Simulation summary

Formula; Symmetry; Functional; Remark; Result
TiRhCuSn; F-43m; GGA-PBEsol; -; cell volume (16 atoms) 241.6 Å³
Hf4SbC2As; P-6m2; DFT-LDA; -; "cell volume 126.9 Å³; number of formula units Z 1; volume per atom 15.86 Å³"
CaTiV2O8; I-4m2; PET-MAD-S 1.6 (machine-learned potential); -; "cell volume 284.1 Å³; number of atoms in the cell 24; volume per atom 11.84 Å³"
TlHBr2; I4/mcm; r2SCAN meta-GGA; -; "cell volume (16 atoms) 448.3 Å³; volume per atom 28.02 Å³"
Nb2Cr2CN; P4mm; SevenNet-0 (machine-learned potential); -; cell volume (Z = 1) 67.88 Å³
Li4IrH3; P-6m2; r2SCAN meta-GGA; -; "cell volume 71.84 Å³; number of atoms in the cell 8"
MgIn3; I4/mmm; GGA-PBE; -; "cell volume 203.7 Å³; number of atoms in the cell 8"
L10 titanium aluminide; -; r2SCAN meta-GGA; -; "cell volume 32.11 Å³; number of atoms in the cell 2"
In2SeS; Pmn21; RPBE+D3; -; "cell volume 209.8 Å³; number of formula units Z 2; volume per atom 26.23 Å³"
L12 TiPt3; -; EAM (force field); -; cell volume (4 atoms) 61.96 Å³
Cs2HfCl4Br2; I4/mmm; r2SCAN meta-GGA; -; "cell volume 606.7 Å³; number of atoms in the cell 18"
AuCuS; Cmcm; SOGGA11; -; cell volume (12 atoms) 225.2 Å³
KH (potassium hydride); Fm-3m; SCAN; -; "cell volume 178.0 Å³; number of atoms in the cell 8"
orthorhombic iodine; Cmce; revPBE; it relaxed far from the starting structure; "cell volume 612.7 Å³; number of atoms in the cell 8"
GaSeBr; P63mc; HSE06+D3; -; "cell volume 159.1 Å³; number of atoms in the cell 6"
orthorhombic tridymite (silica); C2221; Vashishta (force field); -; "cell volume 345.0 Å³; number of atoms in the cell 24"
KH4F5; P422; r²SCAN+rVV10; -; "cell volume 250.4 Å³; number of atoms in the cell 20"
Ag2MnSe3S; P21/m; r²SCAN+rVV10; -; cell volume (14 atoms) 286.3 Å³
BaSrTaNbO6; F-43m; GGA-PBEsol; -; "cell volume 531.4 Å³; number of formula units Z 4"
Tl4VSnF12; P-3m1; MACE-MPA-0 (machine-learned potential); -; cell volume (Z = 1) 323.2 Å³
wurtzite aluminum antimonide; P63mc; r²SCAN+rVV10; -; "cell volume 116.7 Å³; number of atoms in the cell 4; volume per atom 29.18 Å³"
Zr3Pd12Cd; P4/mmm; r2SCAN meta-GGA; -; "cell volume 255.7 Å³; number of formula units Z 1; volume per atom 15.98 Å³"
Li4Cd2Si2SeS5Te2; P1; MACE-MPA-0 (machine-learned potential); -; "cell volume 379.9 Å³; number of formula units Z 1"
CuBiH4; Cmmm; DFT-LDA; -; cell volume (12 atoms) 127.6 Å³
Ru2HfSi; Fm-3m; r2SCAN meta-GGA; -; "cell volume (Z = 4) 231.7 Å³; volume per atom 14.48 Å³"
Li4Ni3H12; Im-3m; r2SCAN meta-GGA; -; cell volume (Z = 2) 262.2 Å³
MgZnO2; R3m; rSCAN; -; "cell volume (hexagonal axes) 141.3 Å³; number of formula units Z 3"
CdHg5SSe5; P3m1; CAM-B3LYP; -; cell volume (Z = 1) 347.2 Å³
TbNbO4 (terbium niobate); C2/m; r2SCAN meta-GGA; -; "cell volume (Z = 4) 319.9 Å³; volume per atom 13.33 Å³"
Ca2CrO3Br; P4/nmm; rVV10; not the ground state; "cell volume 218.3 Å³; number of atoms in the cell 14; volume per atom 15.59 Å³"
ZrTi2NiSi4; Pm; PET-OMat-S (machine-learned potential); -; "cell volume 125.2 Å³; number of formula units Z 1"
CsAgRhF6; P312; r2SCAN meta-GGA; -; "cell volume 186.9 Å³; number of formula units Z 1; volume per atom 20.77 Å³"